Calculated properties

Compound, Symmetry, Functional, Result
LiHfAl₆, P4/mmm, r²SCAN, cell volume V (Z = 1) 131.0 Å³
InGaSe₂, Pmn2₁, PBE+D3(BJ), cell volume V 428.1 Å³; number of formula units Z 4